| compound | symmetry | method | total-energy difference E(nonpolar reference) − E(polar) [meV atom⁻¹] |
|---|---|---|---|
| K3O(NO2) | I4cm | r²SCAN | 761 |